Calculated properties

| Compound | Space group | Method | Remark | Result |
|---|---|---|---|---|
| LaY2O4I | P4/mmm | r2SCAN meta-GGA | - | volume of the conventional unit cell (8 atoms) 153.2 Å³ |
| Ti3CBi | Pm-3m | r2SCAN+rVV10 | - | volume of the conventional unit cell 78.50 Å³; number of formula units Z 1 |
| YZr3 | Pmm2 | rev-vdW-DF2 | - | volume of the conventional unit cell (4 atoms) 98.71 Å³ |
| tetragonal AgHI2 | I4/mcm, no. 140 | r2SCAN+D4 | - | volume of the conventional unit cell (16 atoms) 411.0 Å³ |
| triclinic In2Ga4N2Sb3As | P1, no. 1 | DFT (PBEsol) | - | volume of the conventional unit cell (12 atoms) 267.8 Å³ |
| orthorhombic Al2CaO4 | Cmcm, no. 63 | r2SCAN meta-GGA | - | volume of the conventional unit cell (Z = 4) 265.2 Å³ |
| Cu4AgIn | F-43m | r2SCAN meta-GGA | - | volume of the conventional unit cell (24 atoms) 337.7 Å³ |
| Na2MoWIn4F12 | I4/mmm | r2SCAN meta-GGA | doubtful: the cells may be in different spin or electronic states, so their differences needn't come from the stated change | volume of the conventional unit cell 634.7 Å³; number of atoms in the cell 40 |
| orthorhombic PtSrGe | Pnma, no. 62 | DFT (PBE) | - | volume of the conventional unit cell (Z = 4) 264.8 Å³ |
| orthorhombic ZnGeN2 | Ima2, no. 46 | r2SCAN meta-GGA | - | volume of the conventional unit cell (Z = 4) 214.6 Å³ |
| trigonal AlCaSiH | P3m1, no. 156 | r2SCAN+rVV10 | - | volume of the conventional unit cell (4 atoms) 68.84 Å³ |
| orthorhombic Al5InMn3 | Amm2, no. 38 | r2SCAN meta-GGA | - | volume of the conventional unit cell 1138 Å³; number of atoms in the cell 72 |
| monoclinic MnNaKBr4 | P21/m, no. 11 | r2SCAN+U+rVV10 | - | volume of the conventional unit cell (14 atoms) 433.0 Å³ |
| cubic Si5C3 | P-43m, no. 215 | DFT (PBEsol) | - | volume of the conventional unit cell 99.84 Å³; number of formula units Z 1 |
| monoclinic Au3Ag2MgBa | C2, no. 5 | HSE06 hybrid DFT | - | volume of the conventional unit cell (14 atoms) 304.2 Å³ |
| cubic RhAgK2F6 | Fm-3m, no. 225 | PET-MAD-S 1.6 (machine-learned potential) | - | volume of the conventional unit cell (Z = 4) 640.2 Å³ |
| tetragonal ZnPd5Sb | P4/mmm, no. 123 | DFT (PBEsol) | - | volume of the conventional unit cell 112.8 Å³; number of formula units Z 1; volume per atom 16.12 Å³ |
| Y3SiC | Pm-3m | AM05 | - | volume of the conventional unit cell (5 atoms) 106.9 Å³ |
| gamma-CuBr | - | SevenNet-0 (machine-learned potential) | - | volume of the conventional unit cell (8 atoms) 184.9 Å³ |
| ZnTe | F-43m | SevenNet-l3i5 (machine-learned potential) | - | volume of the conventional unit cell (Z = 4) 236.7 Å³ |
| kappa-Al2O3 | - | DFT (PBEsol) | - | volume of the conventional unit cell (Z = 8) 361.6 Å³ |
| cubic AlFeMnW | F-43m, no. 216 | DFT (PBEsol) | - | volume of the conventional unit cell 195.0 Å³; number of atoms in the cell 16; volume per atom 12.19 Å³ |
| hexagonal CoSi | P63/mmc, no. 194 | GFN1-xTB (tight binding) | - | volume of the conventional unit cell 51.67 Å³; number of formula units Z 2 |
| rhombohedral PtCdH6 | R-3, no. 148 | r2SCAN meta-GGA | - | volume of the conventional unit cell (hexagonal axes, 24 atoms) 225.3 Å³ |